DFT results

Q: What does r²SCAN+rVV10 with HSE06 band edges give for O_{Cl} in Cd₂AsCl₂ (space group P2₁/c) (site 4e at 0.42 0.2 0.92)?
A: The transition level above valence band (0/-1) is 0.03 eV and the transition level below conduction band (0/-1) is 1.88 eV.

Task: estimate the DD-RSH-CAM result for interstitial Ti in In2TiO5 (space group Pnma) (remark: further charges may be stable).
Answer: transition level above valence band (+4/+3) 3.51 eV, transition level above valence band (+1/0) 4.51 eV and transition level below conduction band (+1/0) 0.00 eV

Task: estimate the r²SCAN with HSE06 band edges result for V_{O} in CdAg₂O₄ (space group I4₁/a).
Answer: transition level above valence band (+2/+1) 0.64 eV, transition level below conduction band (+2/+1) 1.51 eV, transition level above valence band (+1/0) 1.11 eV, transition level below conduction band (+1/0) 1.04 eV, transition level above valence band (0/-1) 2.00 eV and transition level below conduction band (0/-1) 0.15 eV

Q: What does r²SCAN+rVV10 with HSE06 band edges give for Al_{Zn} in ordered Mg₀.₂₅Cd₀.₅Zn₀.₂₅Te (space group I4̄)?
A: The transition level above valence band (+1/0) is 2.12 eV and the transition level below conduction band (+1/0) is 0.02 eV.

Q: What does r²SCAN with HSE06 band edges give for S_{Zn} in Zn₃SeS₂ (space group Cc) (site 4a at 0.02 0.41 0.01)?
A: The transition level above valence band (+2/+1) is 0.09 eV, the transition level below conduction band (+2/+1) is 2.90 eV, the transition level above valence band (+1/0) is 0.68 eV, the transition level below conduction band (+1/0) is 2.30 eV, the transition level above valence band (0/-1) is 1.75 eV and the transition level below conduction band (0/-1) is 1.23 eV.

Q: What does r²SCAN with HSE06 band edges give for Sm_{Te} in zincospiroffite (Zn₂Te₃O₈) (site 8f at 0.14 0.2 0.05) (remark: further charges may be stable; 4f levels left out)?
A: The transition level above valence band (+1/0) is 1.24 eV, the transition level below conduction band (+1/0) is 3.52 eV, the transition level above valence band (0/-1) is 1.38 eV and the transition level below conduction band (0/-1) is 3.38 eV.

Q: What does r²SCAN+rVV10 with HSE06 band edges give for V_{As} in BaAs₂ (space group Pc) (site 2a at 0.11 0.49 0.24)?
A: The transition level above valence band (+1/-1) is 0.51 eV and the transition level below conduction band (+1/-1) is 0.31 eV.

Task: estimate the HSE06 result for N_{O} in NbBaSbO₆ (space group P3̄1c).
Answer: transition level above valence band (+3/+2) 0.26 eV, transition level below conduction band (+3/+2) 3.95 eV, transition level above valence band (+2/+1) 1.64 eV, transition level below conduction band (+2/+1) 2.56 eV, transition level above valence band (+1/0) 1.97 eV and transition level below conduction band (+1/0) 2.24 eV

Q: What does PBE0 give for Hᵢ-V_{Y} in cubic Y₂O₃ (space group Ia3̄)?
A: The transition level above valence band (-2/-4) is 5.31 eV.

Q: What does PBE0 give for Oᵢ-W_{Hf} in monoclinic HfO₂ (remark: W_Hf–O_i(+2) is lower with its parts further apart)?
A: The transition level above valence band (+2/0) is 2.12 eV.

Task: estimate the DD-RSH-CAM result for Hᵢ in Ca₅Ge₃O₁₁ (space group P1̄).
Answer: transition level above valence band (+1/-1) 5.12 eV and transition level below conduction band (+1/-1) 2.03 eV

Q: What does HSE06 give for F on O's site in amorphous Si2N2O (mean over sites) (remark: this method failed its lab check in oxides; a learned potential made the glass; the carrier often lies away from the defect)?
A: The transition level above valence band (0/-1) is 2.64 eV, the transition level below conduction band (0/-1) is 2.04 eV, the transition level above valence band (+1/-1) is 2.84 eV and the transition level below conduction band (+1/-1) is 1.84 eV.

Q: What does r²SCAN with HSE06 band edges give for Se on S's site in SrS2 (space group I4/mcm)?
A: The transition level above valence band (0/-1) is 1.96 eV, the transition level below conduction band (0/-1) is 0.39 eV, the transition level above valence band (-1/-2) is 2.27 eV and the transition level below conduction band (-1/-2) is 0.08 eV.

Q: What does r²SCAN+rVV10 with HSE06 band edges give for V_{Zn} in ordered Cd₀.₂₅Zn₀.₇₅Se (space group P4̄m2) (site 2f at 0.5 0.5 0.26) (remark: further charges may be stable)?
A: The transition level above valence band (-1/-2) is 0.87 eV and the transition level below conduction band (-1/-2) is 1.23 eV.

Task: estimate the PBE0 result for V_{O}-As_{Si} in α-quartz SiO₂ (remark: As_Si–v_O(+3) may not be converged; the host may rearrange around As_Si–v_O(+2); As_Si–v_O(+2) may not be converged; at or just beyond a band edge in HSE06).
Answer: transition level above valence band (+3/+2) 0.13 eV and transition level below conduction band (+3/+2) 8.42 eV

Q: What does HSE06 give for Zn_{Ga}-Zn_{Ga} in monoclinic Ga₂O₃?
A: The transition level above valence band (0/-1) is 1.33 eV, the transition level below conduction band (0/-1) is 2.86 eV, the transition level above valence band (-1/-2) is 1.71 eV and the transition level below conduction band (-1/-2) is 2.48 eV.

Task: estimate the r²SCAN with HSE06 band edges result for Mg_{Si} in MgCu₂SiSe₄ (space group Pmn2₁).
Answer: transition level above valence band (0/-1) 0.10 eV, transition level below conduction band (0/-1) 2.00 eV, transition level above valence band (-1/-2) 0.47 eV and transition level below conduction band (-1/-2) 1.63 eV

Q: What does r²SCAN with HSE06 band edges give for In vacancy in chalcopyrite InGaP2 (space group I-42d)?
A: The transition level above valence band (+3/+1) is 0.37 eV, the transition level below conduction band (+3/+1) is 1.59 eV, the transition level above valence band (-2/-3) is 1.22 eV and the transition level below conduction band (-2/-3) is 0.75 eV.

Q: What does r²SCAN with HSE06 band edges give for Taᵢ in sulvanite-type TaCu₃S₄?
A: The transition level above valence band (0/-1) is 2.69 eV and the transition level below conduction band (0/-1) is 0.23 eV.

Task: estimate the HSE06 result for C_{O} in rhombohedral Ca₃SiO₅ (site 9b at 0.12 0.88 0.46) (remark: The perfect crystal gains by a distortion that a defect or a carrier set off in another calculation, so it is probably unstable at 0 K, and these numbers are for the undistorted form).
Answer: transition level above valence band (-1/-2) 3.79 eV and transition level below conduction band (-1/-2) 1.03 eV

Q: What does DD-RSH-CAM give for Nb_{Li} in ilmenite NbLiO₃ (remark: further charges may be stable)?
A: The transition level above valence band (-2/-3) is 5.57 eV, the transition level below conduction band (-2/-3) is 1.27 eV, the transition level above valence band (-3/-4) is 6.01 eV and the transition level below conduction band (-3/-4) is 0.84 eV.

Task: estimate the r²SCAN with HSE06 band edges result for Cl_{O} in zircon-type VLaO₄.
Answer: transition level above valence band (+1/0) 3.14 eV and transition level below conduction band (+1/0) 1.44 eV

Q: What does HSE06 give for S vacancy in Sr4Se3S (space group P4/mmm) (remark: further charges may be stable)?
A: The transition level above valence band (+2/+1) is 1.52 eV, the transition level below conduction band (+2/+1) is 1.58 eV, the transition level above valence band (+1/0) is 2.63 eV and the transition level below conduction band (+1/0) is 0.47 eV.

Q: What does r²SCAN with HSE06 band edges give for interstitial Li in Ba2Ge (space group Pnma)?
A: The transition level above valence band (+1/0) is 0.31 eV and the transition level below conduction band (+1/0) is 0.00 eV.

Task: estimate the r²SCAN with HSE06 band edges result for Mg_{La} in LaSeF (space group P6₃/mmc) (remark: further charges may be stable).
Answer: transition level above valence band (0/-1) 0.40 eV and transition level below conduction band (0/-1) 2.22 eV

Q: What does r²SCAN give for Ga on Al's site next to interstitial Cu in alpha-Al2O3 (space group R-3c) (remark: the host may rearrange around Ga_Al–Cu_i(-1))?
A: The transition level above valence band (+1/-1) is 5.60 eV.

Q: What does r²SCAN with HSE06 band edges give for V_{Ga} in Ga₂Na₈O₇ (space group P2₁/c) (site 4e at 0.19 0.72 0.15) (remark: further charges may be stable)?
A: The transition level above valence band (+2/+1) is 0.62 eV, the transition level below conduction band (+2/+1) is 3.36 eV, the transition level above valence band (+1/0) is 1.37 eV, the transition level below conduction band (+1/0) is 2.61 eV, the transition level above valence band (0/-1) is 1.97 eV and the transition level below conduction band (0/-1) is 2.01 eV.

Task: estimate the r²SCAN with HSE06 band edges result for Hᵢ in MgSb₂O₄ (space group P4₂/mbc).
Answer: transition level above valence band (+1/-1) 2.69 eV and transition level below conduction band (+1/-1) 0.73 eV

Q: What does r²SCAN+rVV10 with HSE06 band edges give for a vanadium-on-Zn substitution in ordered Cd₀.₂Zn₀.₈Te₀.₈Se₀.₂ (space group Imm2) (site 4d at 0 0.4 0.03)?
A: The transition level above valence band (+1/0) is 0.86 eV and the transition level below conduction band (+1/0) is 1.17 eV.

Task: estimate the HSE06 result for F_{O} in Al₄SiO₈ (space group C2/m) (site 4i at 0.16 0 0.21).
Answer: transition level above valence band (+1/-1) 5.79 eV and transition level below conduction band (+1/-1) 0.84 eV

Task: estimate the HSE06 result for F_{O} in Ba₃As₂O₈ (space group R3̄m) (site 6c at 0 0 0.33).
Answer: transition level above valence band (+1/-1) 3.67 eV and transition level below conduction band (+1/-1) 2.61 eV

Task: estimate the r²SCAN with HSE06 band edges result for Nb_{Hf} in HfScCuS₄ (space group Imma).
Answer: transition level above valence band (+1/0) 0.61 eV and transition level below conduction band (+1/0) 0.29 eV